With r2SCAN meta-GGA, we obtain for Mg2NiAg [P4/mmm] a states at the Fermi level of 0.43 per eV per atom. Calculations on Ra3GaN3 [P63/m] with r2SCAN+rVV10 yield a states at the Fermi level of 0.023 per eV per atom. With r2SCAN meta-GGA, we obtain for Ir4MgSnZn2 [P4/mmm] a states at Fermi level with spin-orbit coupling of 0.26 per eV per atom. Calculations on the (110) facet of CaSr2 [I4/mmm] (thickness t = 14.5 Å) with r2SCAN+D4 yield a work function of 2.58 eV. With r2SCAN meta-GGA, we obtain for Y6MgAl5 [Cmmm] an electron phonon coupling lambda of 0.19, a three lowest branches share of lambda of 16 %, a superconducting temperature of 0.00 K, a superconducting temperature anisotropic of 0.00 K, a Sommerfeld coefficient with phonon enhancement of 12 mJ/(K² mol of formula units) and a states of both spins at Fermi level of 0.36 per eV per atom. Calculations on interstitial Ga in Hf2Al4C5 [R-3m] with r2SCAN meta-GGA (remark: with one Al atom pushed out of its site) yield a volume that one added Ga atom takes up of 7.3 Å³. With r2SCAN+rVV10, we obtain for CoAl(110) on TaN(10−11) (ε-TaN structure) a work of separation of 3.12 J/m², a work of adhesion (at most twice the metal's surface energy) of 3.12 J/m², a contact angle of 80 degrees and a spacing of 1.55 Å. Calculations on MgGeP2(101) with a CuGaSe2(101) overlayer, fit 2 with r2SCAN+rVV10 with dielectric-dependent hybrid r2SCAN band edges (remark: this method missed its lab check) yield a valence offset (film less substrate) of 0.09 eV and a conduction offset (film less substrate) of -0.86 eV. With HSE06 hybrid DFT, we obtain for the (10-10) facet of CdSe4Sn3 [R-3m] (thickness t = 4.8 Å) a surface electron affinity of 3.89 eV. With r2SCAN meta-GGA, we obtain for ε-FeSi-type nickel monosilicide (temperature: 600 K) a cubic forces at classical thermal displacements percent of harmonic of 29, a four phonon percent of heat carrying phonons scattering of 11 and a tunnelling percent of conductivity of 18. Calculations on a Nb3Pt/AlAs(110) Schottky contact with r2SCAN with HSE06 band edges (remark: this method failed its lab check) yield an electron barrier of 0.57 eV and a hole barrier of 1.42 eV. Calculations on Ca(IO3)2·H2O [P21/c] with r2SCAN meta-GGA yield a nearest neighbours (H–O) of 0.97 Å, a nearest neighbours (I–O) of 1.80 Å and a nearest neighbours (Ca–O) of 2.32 Å. Calculations on Cl6InNdPb [P-31c] with r2SCAN+rVV10 yield an electron density of states mass of 7.0 m_e, an effective density of conduction states at 300 K of 4.7e+20 per cm³, a distance to the next conduction band of 0.00 eV, a hole mass of 2.1 m_e, a hole density of states mass of 2.7 m_e and an effective density of valence states at 300 K of 1.1e+20 per cm³. Calculations on AgAsBa2 [Fm-3m] with BEEF-vdW yield a volume of 33.6 Å³/atom. Calculations on GaMg14Sn [Amm2] with r2SCAN meta-GGA yield a states at the Fermi level per eV per atom of its element (Ga 4s) of 0.084, a states at the Fermi level per eV per atom of its element (Ga 4p) of 0.38, a states at the Fermi level per eV per atom of its element (Sn 5s) of 0.049 and a states at the Fermi level per eV per atom of its element (Sn 5p) of 0.47. With r2SCAN+rVV10, we obtain for C8H7CuO2S [Pc] an electron mass within layers of 0.78 m_e, an electron density of states mass of 1.5 m_e, an effective density of conduction states at 300 K of 4.7e+19 per cm³, a distance to the next conduction band of 0.31 eV, a hole mass of 0.90 m_e and a hole mass within layers of 0.60 m_e. With r2SCAN+rVV10, we obtain for trichloroethane [P2_1/c] an electron density of states mass of 3.9 m_e, an effective density of conduction states at 300 K of 1.9e+20 per cm³, a distance to the next conduction band of 0.00 eV, a hole mass of 5.4 m_e, a hole density of states mass of 8.3 m_e and an effective density of valence states at 300 K of 6e+20 per cm³. Calculations on holes in Cd2ClP3 [C2/c] with HSE06+SOC yield a Seebeck coefficient at 300 K (doping 1e+18 per cm³) of 475 μV/K, a Seebeck coefficient at 300 K (doping 1e+19 per cm³) of 281 μV/K, a Seebeck coefficient at 300 K (doping 1e+20 per cm³) of 115 μV/K and a Seebeck coefficient at 300 K (doping 1e+21 per cm³) of 46 μV/K. Calculations on a MgAs4(101)/Sr3Ti2O7(001) junction with r2SCAN+rVV10 yield a work of separation of 0.626 J/m², a shortest distance across of 1.92 Å and an interface dipole of 2.47 eV. Calculations on In2STe [Ima2] ((001)-plane biaxial strain: +1.2%) with HSE06 hybrid DFT yield a calculated smallest direct gap of 0.463 eV. Calculations on Co2GaLa2 [P4/mbm] with r2SCAN+SOC yield an orbital moments (spins along c, La) of -0.002 μB, an orbital moments (spins along c, Co) of 0.072 μB and an orbital moments (spins along a, Co) of 0.074 μB. Calculations on hafnium tungstate [P2_13] with r2SCAN meta-GGA yield a field gradient Vzz (Hf) of 6.57 ×10²¹ V/m², a field gradient's asymmetry (Hf) of 0.00, a quadrupole coupling size (Hf) of 536 MHz and a highest NQR line (Hf) of 115 MHz. Calculations on N2Sc7Sn3 [I4/mmm] with r2SCAN meta-GGA yield a nearest neighbours (Sc–N) of 2.20 Å and a nearest neighbours (Sc–Sn) of 3.02 Å. Calculations on O1-nickel(IV) oxide (temperature: 600 K) with r2SCAN+U+rVV10 yield a frequency below which heat is carried in 100 nm grains (50%) of 203 cm-1 and a frequency below which heat is carried in 100 nm grains (90%) of 382 cm-1. Calculations on gamma-CuTi-type AgTi with r2SCAN meta-GGA yield a plasma frequency of 3.70 eV, a rms Fermi velocity of 3.95 ×10⁵ m/s, a resistivity times mean free path of 14.8 ×10⁻¹⁶ Ω m², a lowest plasma frequency of 3.03 eV, a highest plasma frequency of 3.99 eV and a resistivity times mean free path along best axis of 12.9 ×10⁻¹⁶ Ω m². Calculations on CrIr4 [I4/m] with SevenNet-l3i5 (machine-learned potential) yield a lowest optical phonon at the zone centre (negative if imaginary) of 100.8 cm⁻¹. Calculations on Nd2CuO4 [Cmce] with r2SCAN meta-GGA (remark: 4f levels left out) yield an energy above hull of 48 meV/atom, a density of 7.54 g/cm³ and a net moment without 4f moments of 0.00 μB per formula unit. In experiments on Nd2CuO4 (tetragonal, I4/mmm), the density is 7.3 g/cm³. Calculations on Bi2In3O8 [C2/m] with r2SCAN meta-GGA yield a site moments (Bi) of 0.03 μB. Calculations on Ce2MnRb3S6 [C2/m] with r2SCAN+rVV10 yield a net magnetic moment of 0.00 μB/atom. Calculations on a neutral missing bromine atom (VBr) (site 1 of 2) in Br5ClCs2Ir [I4mm] (36 atoms per supercell, pure elements as reference) with DFT-LDA (remark: doubtful: it includes the strain energy of another functional's geometry) yield a formation energy of 2.39 eV. Calculations on BaAlSi [P-6m2] with r2SCAN meta-GGA yield an absorption of a small sphere in water (400 to 700 nm) of 11 μm²/μm³ and an absorption of a small sphere in water (700 to 1350 nm) of 8.3 μm²/μm³. Calculations on Mg2ZnGa3 [Cm] with r2SCAN meta-GGA yield a bulk modulus of 62 GPa.